barium yttrium silicide BaY2Si6 (P6/mmm) | DFT (r2SCAN) | E_above_hull 159 meV atom⁻¹ | E_coh 4.68 eV atom⁻¹ | D(E_F) 0.48 per eV per atom | bare Sommerfeld coefficient 10.17 mJ/(mol K²) | ρ 4.24 g cm⁻³